DFT results

Compound & Symmetry & Theory & Bulk modulus B0 [GPa] \\
\hline
CrTiSe4 & P2/m & r²SCAN+rVV10 & 37 \\